Simulation summary

With DFT-r2SCAN, we obtain for lithium strontium hexafluoroaluminate (P3̄1c) a lattice thermal conductivity along the a axis at 300 K from the Boltzmann transport equation with r2SCAN of 2.32 W/mK, a lattice thermal conductivity along the b axis at 300 K (BTE, r2SCAN) of 2.32 W/mK, a r2SCAN BTE lattice thermal conductivity along c at 300 K of 2.53 W/mK, a phonon mean free path at 50% cumulative lattice thermal conductivity at 300 K (BTE, r2SCAN) of 16.0 nm, an isotope-pure κph at T = 300 K, averaged over directions (BTE, r2SCAN) of 2.39 W/mK and a four-phonon scattering rate of heat-carrying phonons normalized to their total rate at 300 K (Boltzmann equation, r2SCAN functional) of 12.0 %. Measurements on it find a thermal conductivity of 3.3 W/(m K) (trigonal, 300 K) and a thermal conductivity of 3.1 W/(m K) (colquiriite, single crystal, along c, undoped).

Calculations on intermetallic La₅RuPb₃ (112̄0) (P6₃/mcm) (outermost layer La, subsurface 2 Pb) with DFT-r2SCAN yield an out-of-plane displacement of outer lanthanum atoms (positive away from the slab centre) of -0.11 Å.

With DFT-r2SCAN, we obtain for intermetallic Sr₃Pd₃Zn₈ (Immm) (remark: metallic, and in good metals electrons carry most of the heat) a bulk-to-shear modulus ratio of 1.88, a longitudinal sound velocity of 3.50 km/s, a shear wave velocity of 1.95 km/s, a mean acoustic wave velocity of 2.17 km/s, a ΘD of 239 K and a minimal lattice thermal conductivity (k_min) of 0.56 W/mK.

Calculations on Pd2Pt3 (I4/mmm) with DFT-r2SCAN yield a ⟨ε2^inter⟩ (800–2500 nm) of 52.

With DFT-r2SCAN, we obtain for manganese nickel silicide (Mn₂Ni₃Si) (P6₃/mmc) a shear modulus μ of 104 GPa, a Young's modulus of elasticity of 258 GPa, a Poisson's coefficient ν of 0.24, a mass per unit volume of 7.29 g/cm3, a hydrostatic bulk modulus of 167 GPa and an elastic anisotropy index Aᵁ of 0.10.

With r2SCAN+rVV10, we obtain for lithium bismuth oxide (LiBiO₂) (Ibam) a Bi 6s electron count per atom (filled states) of 1.6, a band center ε_6s − E_VBM of occupied Bi states of -8.13 eV, a Bi 6p electron count per atom (filled states) of 1.5, a band center ε_6p − E_VBM of occupied Bi states of -3.04 eV, an O 2p electron count per atom (filled states) of 5.1 and a band center ε_2p − E_VBM of occupied O states of -1.93 eV.

With r2SCAN's bands fitted to HSE06's (with spin-orbit coupling), we obtain for α-dilanthanum trisulfide a band-gap energy of the bands employed, from HSE06 with spin-orbit coupling (SOC) of 1.56 eV.

Calculations on intermetallic Nb₆WGa (Pm3̄) with DFT-r2SCAN yield a mean Bader effective charge QB of Nb of 0.38 e, a mean Bader effective charge QB of W of -1.26 e and a mean Bader effective charge QB of Ga of -1.00 e.